Calculated properties

monoclinic Sc₅CO₅ (C2/m); r2SCAN; total magnetic moment: 0.00 μB/formula unit
orthorhombic Tm₅URu₆ (Immm); r2SCAN (remark: 4f moments left out); total magnetic moment: 0.00 μB/formula unit